DFT results

According to DFT (LDA), MgGeO2 (space group P4/nmm) has a unit cell volume of 101.7 Å³ and a number of atoms in the cell of 8. According to PET-OMat-S (machine-learned potential), Ti₄Ru (space group R3̄m) has a cell volume (hexagonal axes) of 241.5 Å³, a number of atoms in the cell of 15 and a volume per atom of 16.10 Å³. According to DFT-r2SCAN, Mg2Pd9Bi (space group P4/mmm) has a volume of the unit cell of 190.3 Å³ and a number of atoms in the cell of 12. According to rVV10, hexagonal Laves phase CaMg₂ has a unit-cell volume (12 atoms) of 331.4 Å³ and a volume per atom of 27.62 Å³. According to DFT-HSE06, ZnFe₂S₄ (space group Pc) has a volume of the unit cell of 303.0 Å³, a number of atoms in the cell of 14 and a volume per atom of 21.64 Å³. According to DFT-HSE06, Cd₅S₃SeTe (space group Imm2) has a unit-cell volume of 559.5 Å³ and a number of formula units Z of 2. At the DFT-r2SCAN level, Mn₄Al₃ (space group C2/m) shows a unit cell volume (Z = 2) of 202.0 Å³ and a volume per atom of 14.43 Å³. At the r2SCAN0 level, ordered Sc₀.₇₅Al₀.₂₅N (space group P4̄3m) shows a conventional cell volume of 106.6 Å³ and a number of atoms in the cell of 8. At the optPBE-vdW level, calcium fluosilicate (space group R3̄) shows a volume of the conventional unit cell (hexagonal axes, 24 atoms) of 316.8 Å³. According to DFT-r2SCAN, CsAlTi₂O₆ (space group Immm) has a volume of the unit cell (Z = 4) of 566.4 Å³ and a volume per atom of 14.16 Å³. At the r2SCAN+rVV10 level, CaPdTe (space group F4̄3m) shows a unit cell volume (12 atoms) of 288.7 Å³. According to DFT-r2SCAN, MgSnSi₂Sb₄ (space group I4̄) (remark: doubtful: it relaxed to a cell whose proportions differ from the given one's by over 8%) has a conventional cell volume of 493.2 Å³ and a number of atoms in the cell of 16.